Simulation summary

r2SCAN+rVV10 run on rhombohedral SSb₄Te₂ (space group No. 166) finished: average volume per atom = 30.4 Å³/atom
DFT-r2SCAN run on amorphous Mo55B17Ni17Co11 (remark: a learned potential made the glass) finished: material density = 9.29 g/cm³
DFT-HSE06 run on monoclinic Au₇Ga₂In₂ (space group No. 12), biaxial ε_∥ = -0.5%, (001) plane finished: calculated bandgap = 0.00 eV
RPBE run on (103) tetragonal Cu₂ErGe₂ surface (space group No. 139) finished: E_ads(H) from RPBE = 0.22 eV, E_ads(S) from RPBE = -1.38 eV, ΔE_H* − ΔE_S* (RPBE) = 1.60 eV
DFT-r2SCAN run on cubic CoGa₃Sc (space group No. 221) finished: avg. Bader vol. (Sc) = 10.8 Å3, avg. Bader vol. (Co) = 14.1 Å3, avg. Bader vol. (Ga) = 16.7 Å3
MACE-MPA-0 (machine-learned potential) run on tetragonal Rh₅Sc₄Zr (space group No. 123) finished: heat of formation = -0.97 eV atom⁻¹
HSE06 + spin-orbit coupling run on triclinic C₆H₆CdINO₃ (space group No. 2), conduction-band electrons (remark: The electrons are so heavy that they may hop rather than move in bands, which the calculation assumes) finished: 300 K Seebeck coefficient when doped to 1e+18 carriers per cubic centimeter = -686 uV/K, 300 K Seebeck coefficient when doped to 1e+19 carriers per cubic centimeter = -488 uV/K, 300 K Seebeck coefficient when doped to 1e+20 carriers per cubic centimeter = -289 uV/K, 300 K Seebeck coefficient when doped to 1e+21 carriers per cubic centimeter = -88 uV/K
DFT-r2SCAN run on rhombohedral Cr₂NRu₂ (space group No. 166) finished: ρλ figure of merit along the worst transport axis = 41.6 ×10⁻¹⁶ Ω m²
DFT-r2SCAN run on monoclinic Cu₃In₂Pd₄ (space group No. 12) finished: intensity reflection coefficient at 450 nm = 51 %, intensity reflection coefficient at 550 nm = 61 %, intensity reflection coefficient at 633 nm = 66 %, intensity reflection coefficient at 650 nm = 67 %
MACE-MPA-0 (machine-learned potential) run on monoclinic Al₃BNP₃ (space group No. 8), at p = 6 GPa finished: lowest zone-center optical phonon frequency (negative if imaginary) = 100.2 cm^-1
HSE12s run on hexagonal Pt₂Si₃ (space group No. 194) finished: density of states within about 0.2 eV of the Fermi energy = 0.211 states/eV per atom
r2SCAN+U run on BaFe2Nb2O9 (space group Fmm2) finished: spontaneous polarisation = 9.4 μC cm⁻², upper bound on the polarization switching barrier = 0.1 meV/atom, potential-well depth of the polar phase (upper limit) = 0.1 meV/atom, total-energy difference E(nonpolar reference) − E(polar) = 0.1 meV/atom